First-principles data

- Y5NiS4 [C2/m], (101) surface: r2SCAN (remark: on (101), with the saddle 0.24 eV below the gas) activation barrier E$_a$ for dissociative adsorption of NH$_3$(g) calculated with the r2SCAN functional 0.00 eV